First-principles data

With r²SCAN, we obtain for Ti$_{3}$CrS$_{6}$ [P-31c] a shear modulus of 54.4 GPa, a Young's modulus of 128 GPa, a Poisson ratio of 0.17, a mass density of 3.64 g/cm³, an inverse volume compressibility of 63.3 GPa and an elastic anisotropy index Aᵁ of 0.20.
With r²SCAN + SOC, we obtain for holes in the valence band of VN [I4$_{1}$md] (remark: The undoped crystal's own electrons and holes change the coefficient by 10 μV/K or more up to 10¹⁹ per cm³ at 300 K, up to 10²⁰ at 600 K and up to 10²⁰ at 900 K, and the second set's often at heavier doping and lower temperature too. Those values hang on the gap, and on giving electrons and holes the same relaxation time. r2SCAN usually makes a gap too narrow. HSE06 gives these bands a gap of 0.34 eV) a 600 K Seebeck coefficient when doped to 1e+18 carriers per cubic centimeter of 48 uV/K, a 600 K Seebeck coefficient when doped to 1e+19 carriers per cubic centimeter of 66 uV/K, a 600 K Seebeck coefficient when doped to 1e+20 carriers per cubic centimeter of 122 uV/K and a 600 K Seebeck coefficient when doped to 1e+21 carriers per cubic centimeter of 69 uV/K.
Calculations on PtZr$_{2}$ [I4/mcm] with r²SCAN yield a ρλ product along the least favorable axis of 21.2 ×10⁻¹⁶ Ω m².
With r²SCAN, we obtain for ordered Ba$_{0.25}$Sr$_{0.75}$Al$_{2}$ [P3m1] a 450 nm reflectance of 56 %, a 550 nm reflectance of 55 %, a 633 nm reflectance of 57 % and a 650 nm reflectance of 59 %.
Calculations on ScTi2Pt9 [P4/mmm] with r²SCAN yield a mean atoms-in-molecules (AIM) basin volume for Sc of 9.1 Å³, a mean atoms-in-molecules (AIM) basin volume for Ti of 8.8 Å³ and a mean atoms-in-molecules (AIM) basin volume for Pt of 17.4 Å³.
Calculations on Tb5C2Br9 [P21/c] with r²SCAN+rVV10 yield an average electron effective mass of 7.40 mₑ.
With r²SCAN+rVV10, we obtain for Tl$_{2}$K$_{2}$Te$_{2}$S [C2/m] a zz component of the Te electric-field-gradient tensor in its principal axis system of -16.5 ×10²¹ V/m², a zz component of the S electric-field-gradient tensor in its principal axis system of 21.8 ×10²¹ V/m², an asymmetry parameter of the electric field gradient at S of 0.05, a magnitude of the S quadrupole coupling constant of 36.6 MHz and a position of the highest-frequency peak in the sulfur NQR spectrum of 18.3 MHz.
With r²SCAN, we obtain for Ca$_{4}$K$_{2}$Si$_{8}$O$_{21}$ [P-1] a K/μ of 1.75, a longitudinal wave velocity of 6.79 km s⁻¹, a transverse sound velocity of 3.87 km s⁻¹, an average sound velocity of 4.30 km s⁻¹, a θ$_{Debye}$ of 534 K and a minimum lattice thermal conductivity of 1.4 W/m-K.
With PBEsol, we obtain for Ga$_{4}$V$_{2}$Ca (101) [I4/mmm] (8.1 Å thick) an average DOS within approximately ±0.2 eV of the Fermi level of 0.720 states/eV per atom.
When FeCl2 (lawrencite, R-3m) is measured, the density is 3.16 g/cm³ (specific gravity). With r²SCAN+U+rVV10, we obtain for FeCl$_{2}$ [C2/m] an energy above the convex hull of 0.0 meV per atom and a mass density of 3.25 g/cm³.
Calculations on RuBaF$_{6}$ [R-3m] with HSE06 yield an ion-clamped dielectric constant of 2.57, a RI of 1.60, a n$_{max}$ − n$_{min}$ of 0.048, a reflectance R (hν < E$_{g}$) of 0.054 and an electronic polarizability α$_{e}$ of 9.57 Å³ per formula unit.
Calculations on a dilute Cu dopant in ZrHfSc$_{3}$CN$_{4}$ [I4mm] with r²SCAN yield a copper heat of solution of 2.94 eV, an E$_{sol}$(Cu) at the solubility limit of 2.94 eV, a change in crystal volume on incorporating a single copper impurity of 0.4 Å³ and a heat of solution at saturation minus that from the element of 0.00 eV.
Calculations on the (010) surface of Ca2GeO4 [Pnma] (ending in half a plane of Ca over O) with r²SCAN yield a theoretical surface bandgap E$_{g}$ of 3.51 eV.
Calculations on CaAgVO4 [Pnma] with r²SCAN yield a shear modulus of 33.3 GPa, a Young's modulus of 84.2 GPa, a Poisson ratio of 0.26, a mass density of 4.50 g/cm³, an inverse volume compressibility of 57.8 GPa and an elastic anisotropy index Aᵁ of 0.60.
With r²SCAN+U, we obtain for NiTi$_{4}$P$_{6}$O$_{24}$ [R-3] an ab-plane hole mass of 1.5 mₑ and a hole effective mass along c of 21 mₑ.
With rVV10, we obtain for Sn4SSe6Te [P3m1] (+1.5% uniaxial strain along [11-20]) an average DOS within approximately ±0.4 eV of the Fermi level of 0.256 states/eV per atom, an E$_{strained}$ − E$_{unstrained}$ of 1.239 meV per atom and an applied uniaxial stress (σ > 0 for tension) of 0.939 GPa.
With r²SCAN+U, we obtain for FeCr2TiO6 [P1] a bulk modulus of 213 GPa.
With r²SCAN+rVV10 with HSE06 band edges, we obtain for BeTe(100) deposited on PtS(101) a ΔE$_{v}$ (BeTe relative to PtS) of 0.419 eV and a ΔE$_{c}$ (BeTe relative to PtS) of 1.24 eV.
With PBEsol, we obtain for Nb$_{4}$Ti [I4/m] an electron-phonon-coupling-weighted log-average phonon energy of 14.0 meV, a London penetration depth λ$_{L}$ in the clean limit of 52 nm and a relative spread of the superconducting gap Δ$_{k}$ across the Fermi surface of 21 %.
With HSE06, we obtain for Ni on Mg's site in Ba2MgGe2O7 [P-421m] a donor level (+/0) above E$_{v}$ of 1.82 eV, a donor level (+/0) below E$_{c}$ of 3.70 eV, an acceptor level (0/-) above E$_{v}$ of 5.44 eV and an acceptor level (0/-) below E$_{c}$ of 0.07 eV.
Calculations on CdThAsN [R-3m] with r²SCAN yield an ab-plane hole mass of 0.47 mₑ and a hole effective mass along c of 1.3 mₑ.
With r²SCAN, we obtain for Ta$_{2}$La$_{5}$O$_{12}$ [C2/m] an rms displacement of La along the a axis at 298 K of 0.068 Å, a u$_{rms}$(La) along b at 298 K of 0.070 Å, a root mean square atomic displacement (La, ∥ c, 298 K) of 0.069 Å, an rms displacement of Ta along the a axis at 298 K of 0.059 Å, a u$_{rms}$(Ta) along b at 298 K of 0.065 Å and a root mean square atomic displacement (Ta, ∥ c, 298 K) of 0.069 Å.
With r²SCAN, we obtain for Chevrel-phase Mo$_{6}$TmS$_{8}$ a mean ε2 over 800–2500 nm (interband only, no Drude term) of 2.9.
With r²SCAN+rVV10 shifted to the HSE06 gap, we obtain for Cs$_3$Na$_2$PuCl$_9$ [#164] a long-wavelength limit of the optical refractive index n$_{∞}$ of 1.72, an ion-clamped dielectric constant of 2.96, an optical constant n at 589 nm of 1.85, an optical anisotropy Δn in the long-wavelength limit of 0.042, a double refraction for 589 nm light of 0.193 and a threshold energy for direct absorption of 1 per micrometer of 2.12 eV.